Calculations on stibnite Sb2S3 with HSE06 + spin-orbit coupling yield a undoped conductivity over relaxation time (900 K) of 0.00017 ×10¹⁸ per Ω m s.
Calculations on MgCdSn2P4 (I-4) with r2SCAN + spin-orbit coupling yield a undoped conductivity over relaxation time (900 K) of 0.0012 ×10¹⁸ per Ω m s.
Calculations on ScAgBaSe2S (Cmcm) with HSE06 + spin-orbit coupling yield a undoped conductivity over relaxation time (a, 900 K) of 0.00011 ×10¹⁸ per Ω m s, a undoped conductivity over relaxation time (b, 900 K) of 4.1e-05 ×10¹⁸ per Ω m s and a undoped conductivity over relaxation time (c, 900 K) of 3.8e-05 ×10¹⁸ per Ω m s.
With HSE06 + spin-orbit coupling, we obtain for Y2C3 (I-43d) a undoped conductivity over relaxation time (300 K) of 32 ×10¹⁸ per Ω m s, a undoped conductivity over relaxation time (600 K) of 41 ×10¹⁸ per Ω m s and a undoped conductivity over relaxation time (900 K) of 50 ×10¹⁸ per Ω m s.
Calculations on Nb3SnS6 (P6322) with HSE06 + spin-orbit coupling yield a undoped conductivity over relaxation time (300 K) of 120 ×10¹⁸ per Ω m s, a undoped conductivity over relaxation time (600 K) of 120 ×10¹⁸ per Ω m s and a undoped conductivity over relaxation time (900 K) of 120 ×10¹⁸ per Ω m s.
Calculations on ordered BaTe0.5Se2.5 (Cm) with r2SCAN + spin-orbit coupling (remark: The undoped crystal's own electrons and holes change the coefficient by 10 μV/K or more up to 10¹⁸ per cm³ at 600 K and up to 10¹⁹ at 900 K, and the second set's often at heavier doping and lower temperature too. Those values, of which some even have their sign reversed, hang on the gap, and on giving electrons and holes the same relaxation time. r2SCAN usually makes a gap too narrow. HSE06 gives these bands a gap of 0.99 eV) yield a undoped conductivity over relaxation time (300 K) of 1.7e-05 ×10¹⁸ per Ω m s, a undoped conductivity over relaxation time (600 K) of 0.022 ×10¹⁸ per Ω m s and a undoped conductivity over relaxation time (900 K) of 0.33 ×10¹⁸ per Ω m s.
Calculations on SnMgBaSb2 (Cmc21) with r2SCAN + spin-orbit coupling (remark: The undoped crystal's own electrons and holes change the coefficient by 10 μV/K or more up to 10²¹ per cm³ at 300 K, up to 10²¹ at 600 K and up to 10²¹ at 900 K, and the second set's often at heavier doping and lower temperature too. Those values, of which some even have their sign reversed, hang on the overlap, and on giving electrons and holes the same relaxation time. r2SCAN can close a real gap. HSE06 gives these bands no gap) yield a undoped conductivity over relaxation time (a, 300 K) of 64 ×10¹⁸ per Ω m s, a undoped conductivity over relaxation time (a, 600 K) of 67 ×10¹⁸ per Ω m s, a undoped conductivity over relaxation time (a, 900 K) of 72 ×10¹⁸ per Ω m s, a undoped conductivity over relaxation time (b, 300 K) of 14 ×10¹⁸ per Ω m s, a undoped conductivity over relaxation time (b, 600 K) of 14 ×10¹⁸ per Ω m s and a undoped conductivity over relaxation time (b, 900 K) of 13 ×10¹⁸ per Ω m s.
With HSE06 + spin-orbit coupling, we obtain for PdPtS2 (Pmmm) a undoped conductivity over relaxation time (a, 600 K) of 0.00059 ×10¹⁸ per Ω m s, a undoped conductivity over relaxation time (a, 900 K) of 0.031 ×10¹⁸ per Ω m s, a undoped conductivity over relaxation time (b, 600 K) of 0.00035 ×10¹⁸ per Ω m s, a undoped conductivity over relaxation time (b, 900 K) of 0.017 ×10¹⁸ per Ω m s, a undoped conductivity over relaxation time (c, 600 K) of 0.00098 ×10¹⁸ per Ω m s and a undoped conductivity over relaxation time (c, 900 K) of 0.045 ×10¹⁸ per Ω m s.
With r2SCAN + spin-orbit coupling, we obtain for ErTlSe2 (R-3m) a undoped conductivity over relaxation time (900 K) of 0.0032 ×10¹⁸ per Ω m s.
With r2SCAN + spin-orbit coupling, we obtain for HfCu2Ba2Se5 (C2/m) (remark: The undoped crystal's own electrons and holes change the coefficient by 10 μV/K or more up to 10¹⁸ per cm³ at 300 K, up to 10¹⁹ at 600 K and up to 10²⁰ at 900 K, and the second set's often at heavier doping and lower temperature too. Those values, of which some even have their sign reversed, hang on the gap, and on giving electrons and holes the same relaxation time. r2SCAN usually makes a gap too narrow. HSE06 gives these bands a gap of 0.67 eV) a undoped conductivity over relaxation time (best conducting, 300 K) of 0.054 ×10¹⁸ per Ω m s, a undoped conductivity over relaxation time (best conducting, 600 K) of 1.1 ×10¹⁸ per Ω m s, a undoped conductivity over relaxation time (best conducting, 900 K) of 4.0 ×10¹⁸ per Ω m s, a undoped conductivity over relaxation time (second, 300 K) of 0.024 ×10¹⁸ per Ω m s, a undoped conductivity over relaxation time (second, 600 K) of 0.42 ×10¹⁸ per Ω m s and a undoped conductivity over relaxation time (second, 900 K) of 1.4 ×10¹⁸ per Ω m s.
Calculations on CuInTeS (I212121) with HSE06 + spin-orbit coupling yield a undoped conductivity over relaxation time (600 K) of 0.0024 ×10¹⁸ per Ω m s and a undoped conductivity over relaxation time (900 K) of 0.047 ×10¹⁸ per Ω m s.
Calculations on BiIrP (P21/c) with HSE06 + spin-orbit coupling yield a undoped conductivity over relaxation time (300 K) of 0.00065 ×10¹⁸ per Ω m s, a undoped conductivity over relaxation time (600 K) of 0.13 ×10¹⁸ per Ω m s and a undoped conductivity over relaxation time (900 K) of 0.93 ×10¹⁸ per Ω m s.